Computed values

1. Ti2V3Si4 (space group #14): DFT-r2SCAN ΔE_hull 0.0 meV atom⁻¹, cohesive energy 5.42 eV per atom, N(E_F) 0.45 per eV per atom, γ_bare 9.54 mJ/(mol K²), crystallographic density D_x 4.86 g/cc
2. HfTiIrPd (space group #216): DFT-r2SCAN ΔE_hull 120 meV atom⁻¹, cohesive energy 6.33 eV per atom, N(E_F) 0.88 per eV per atom, γ_bare 8.32 mJ/(mol K²), crystallographic density D_x 13.18 g/cc, formation energy with SOC -0.764 eV per atom
3. Zr2TiCo3Cu6 (space group Fmmm): PBEsol+DMFT Sommerfeld coefficient γ 10.57 mJ/(mol K²)
4. Sr4Ta2O9 (space group #165): harmonic phonons in HSE06 (as a correction to r2SCAN's) vibrational entropy at 298 K (HSE06) 351 J/(mol K), heat capacity at 298 K in the harmonic approximation (HSE06) 300 J/(mol K), HSE06 ratio of the top to the bottom of the first phonon gap (1 if gapless) 1.03, highest Γ-point phonon frequency without LO-TO splitting (HSE06) 770 cm^-1, HSE06 imaginary soft-mode frequency (most negative value, 0 if none) 0 cm^-1, minimum Γ-point optical mode frequency with the HSE06 hybrid functional (imaginary modes negative) 50 cm^-1
5. Sr2PtAgZn6 (space group #12): DFT-r2SCAN ΔE_hull 90 meV atom⁻¹, cohesive energy 2.41 eV per atom, N(E_F) 0.48 per eV per atom, γ_bare 11.3 mJ/(mol K²), crystallographic density D_x 6.80 g/cc, formation energy with SOC -0.307 eV per atom
6. NbPt12Al3 (space group #123): DFT-r2SCAN ΔE_hull 2 meV atom⁻¹, cohesive energy 6.07 eV per atom, N(E_F) 0.45 per eV per atom, γ_bare 17.1 mJ/(mol K²), crystallographic density D_x 17.43 g/cc, formation energy with SOC -0.712 eV per atom
7. Rh3PtBi4 (space group #10): DFT-r2SCAN ΔE_hull 7 meV atom⁻¹, cohesive energy 4.10 eV per atom, N(E_F) 0.61 per eV per atom, γ_bare 11.52 mJ/(mol K²), crystallographic density D_x 12.94 g/cc, formation energy with SOC -0.116 eV per atom
8. Heusler TiNi2In: DFT-r2SCAN wavenumber of the lowest-lying optical phonon at the Brillouin zone centre (negative if imaginary) 123.0 cm^-1, mean linear thermal expansivity at 300 K 12.44 ×10⁻⁶ K⁻¹, mode-averaged Grüneisen parameter at T = 300 K 2.138, heat capacity C_p at 300 K 98.76 J/(mol K), entropy at 298.15 K 138.04 J/(mol K)
9. V4P3 (space group #12): DFT-r2SCAN ΔE_hull 12 meV atom⁻¹, cohesive energy 5.04 eV per atom, N(E_F) 0.53 per eV per atom, γ_bare 8.68 mJ/(mol K²), crystallographic density D_x 5.25 g/cc
10. CaPd3B (space group #99): PBEsol+DMFT Sommerfeld coefficient γ 4.200 mJ/(mol K²)
11. Y2RuSi2 (space group C2/m): DFT-r2SCAN ΔE_hull 0.0 meV atom⁻¹, cohesive energy 5.70 eV per atom, N(E_F) 0.51 per eV per atom, γ_bare 6.00 mJ/(mol K²), crystallographic density D_x 5.63 g/cc
12. Sc12FeAl3 (space group #65): DFT-r2SCAN ΔE_hull 81 meV atom⁻¹, cohesive energy 4.14 eV per atom, N(E_F) 0.78 per eV per atom, γ_bare 29.6 mJ/(mol K²), crystallographic density D_x 3.25 g/cc
13. VPt3 (0001) (space group #194), d_slab = 4.5 Å: PBEsol+DMFT Sommerfeld coefficient γ 19.780 mJ/(mol K²)
14. HfNbSe4 (space group #12): r2SCAN+rVV10 ΔE_hull 63 meV atom⁻¹, cohesive energy 5.26 eV per atom, N(E_F) 0.39 per eV per atom, γ_bare 5.58 mJ/(mol K²), crystallographic density D_x 6.92 g/cc, formation energy with SOC -1.213 eV per atom
15. TiSe5 (space group Cmcm): r2SCAN+rVV10 C_V,m at 50 K 49.8 J/(mol K), C_V,m at 100 K 98.4 J/(mol K), C_V,m at 200 K 131.4 J/(mol K), C_V,m at 298 K 141.0 J/(mol K), C_V,m at 600 K 147.6 J/(mol K), C_V,m at 1000 K 148.8 J/(mol K)
16. SrAg3Ge (space group #107): DFT-r2SCAN ΔE_hull 84 meV atom⁻¹, cohesive energy 3.09 eV per atom, N(E_F) 0.41 per eV per atom, γ_bare 4.80 mJ/(mol K²), crystallographic density D_x 7.10 g/cc
17. SmMn(SeO3)2Cl (space group P-1): r2SCAN+U C_V,m at 50 K 52 J/(mol K), C_V,m at 100 K 117 J/(mol K), C_V,m at 200 K 184 J/(mol K), C_V,m at 298 K 218 J/(mol K), C_V,m at 600 K 255 J/(mol K), C_V,m at 1000 K 267 J/(mol K)
18. Sr3Rh2Sb4 (space group C2/m): r2SCAN+rVV10 ΔE_hull 84 meV atom⁻¹, cohesive energy 4.06 eV per atom, N(E_F) 0.43 per eV per atom, γ_bare 9.18 mJ/(mol K²), crystallographic density D_x 6.58 g/cc, formation energy with SOC -0.878 eV per atom
19. NpMn2Si2 (space group #139): DFT-r2SCAN ΔE_hull 0.0 meV atom⁻¹, cohesive energy 4.60 eV per atom, N(E_F) 0.28 per eV per atom, γ_bare 3.35 mJ/(mol K²), crystallographic density D_x 7.89 g/cc, formation energy with SOC -0.553 eV per atom
20. GeRuS (space group #31): DFT-r2SCAN vib. entropy (50 K) 3.3 J/(mol K), vib. entropy (100 K) 17.1 J/(mol K), vib. entropy (200 K) 48.6 J/(mol K), vib. entropy (298 K) 73.2 J/(mol K), vib. entropy (600 K) 122.1 J/(mol K), vib. entropy (1000 K) 159.6 J/(mol K)
21. Ni2CuAl (space group #139): PBEsol+DMFT Sommerfeld coefficient γ 3.392 mJ/(mol K²)
22. YSiH (space group #63): r2SCAN, harmonic high-to-low edge ratio of the lowest-lying vibrational band gap at the r2SCAN level (1 if no gap opens) 1.04, E_ZPE (r2SCAN) 83.7 meV atom⁻¹, vibrational entropy S_vib at 298 K (r2SCAN) 57.0 J/(mol K)
23. TiCoIrCu (space group #93), lattice fixed to that of TiCoIrAl: PBEsol+DMFT Sommerfeld coefficient γ 14.424 mJ/(mol K²)
24. MgCuS2 (11-20) (space group #156), d_slab = 5.7 Å: PBEsol+DMFT Sommerfeld coefficient γ 5.456 mJ/(mol K²)
25. Pt6SnBi (space group #123): DFT-r2SCAN ΔE_hull 99 meV atom⁻¹, cohesive energy 5.12 eV per atom, N(E_F) 0.43 per eV per atom, γ_bare 8.08 mJ/(mol K²), crystallographic density D_x 18.28 g/cc, formation energy with SOC -0.091 eV per atom
26. Cd6RhO8 (space group #225): DFT-r2SCAN ΔE_hull 30 meV atom⁻¹, cohesive energy 3.47 eV per atom, N(E_F) 0.22 per eV per atom, γ_bare 7.8 mJ/(mol K²), crystallographic density D_x 7.45 g/cc
27. ZnGeO3 (space group Pnma): DFT-r2SCAN vib. entropy (50 K) 4.0 J/(mol K), vib. entropy (100 K) 19.5 J/(mol K), vib. entropy (200 K) 56.0 J/(mol K), vib. entropy (298 K) 89.5 J/(mol K), vib. entropy (600 K) 163.5 J/(mol K), vib. entropy (1000 K) 224.0 J/(mol K)
28. V2AlC MAX phase (space group P63/mmc), +4.5% uniaxial strain along [1-100]: PBEsol+DMFT Sommerfeld coefficient γ 7.056 mJ/(mol K²) [expt.: unstrained V2AlC (MAX phase, P63/mmc): Sommerfeld coefficient 9.08 mJ/(mol K²) (low-temperature heat capacity)]
29. YHf2Cu4Si4 (space group #71): DFT-r2SCAN ΔE_hull 52 meV atom⁻¹, cohesive energy 5.23 eV per atom, N(E_F) 0.38 per eV per atom, γ_bare 9.8 mJ/(mol K²), crystallographic density D_x 8.07 g/cc, formation energy with SOC -0.583 eV per atom
30. Sr3N2 (space group R-3): DFT-r2SCAN ΔE_hull 49 meV atom⁻¹, cohesive energy 3.62 eV per atom, N(E_F) 0.03 per eV per atom, γ_bare 0.35 mJ/(mol K²), crystallographic density D_x 4.05 g/cc
31. Tl3AsPo3 (space group #160): r2SCAN+rVV10 ΔE_hull 64 meV atom⁻¹, cohesive energy 2.61 eV per atom, N(E_F) 0.04 per eV per atom, γ_bare 0.63 mJ/(mol K²), crystallographic density D_x 8.94 g/cc, formation energy with SOC -0.060 eV per atom
32. SrAu6Al (space group R-3m): DFT-r2SCAN ΔE_hull 62 meV atom⁻¹, cohesive energy 3.65 eV per atom, N(E_F) 0.19 per eV per atom, γ_bare 3.60 mJ/(mol K²), crystallographic density D_x 12.31 g/cc, formation energy with SOC -0.409 eV per atom